DFT results

formula	space group	functional	DD-r²SCANH E<sub>g</sub>(min. direct) − E<sub>g</sub>(fundamental) [eV]
Pb2TeO5	C2/c	DD-r²SCANH with spin-orbit coupling	0.28
CdAsP	I2<sub>1</sub>2<sub>1</sub>2<sub>1</sub>, orthorhombic	DD-r²SCANH with spin-orbit coupling	0.58
delafossite copper aluminum dioxide	R-3m, rhombohedral	DD-r²SCANH with spin-orbit coupling	0.52
Hg<sub>3</sub>BeS<sub>4</sub>	I-42m, tetragonal	DD-r²SCANH with spin-orbit coupling	0.00
Ti<sub>2</sub>B<sub>2</sub>O<sub>7</sub>	C2/m, monoclinic	DD-r²SCANH	0.41